Simulation summary

1. Fe2PtAl3 [P4/mmm]: DFT (r2SCAN) cohesive energy with spin-orbit coupling 4.64 eV/atom
2. trirutile LiNbWO$_6$: DFT (r2SCAN) cohesive energy with spin-orbit coupling 6.20 eV/atom